Calculated properties

Crystal, Symmetry, Method, Result
Ta-Pt-Al-In compound Ta4Pt4Al3In, P-43m, PBEsol, conventional cell volume 222.3 Å³; number of formula units Z 1
Mo8O15N, P-1, r2SCAN, conventional cell volume 527.0 Å³; number of formula units Z 2; volume per atom 10.98 Å³
In2Ga4ScAlSe12, P1, PBEsol, conventional cell volume 470.3 Å³; number of atoms in the cell 20
PtPdGeSi, Pmc21, PBEsol, conventional cell volume 123.2 Å³; number of atoms in the cell 8; volume per atom 15.40 Å³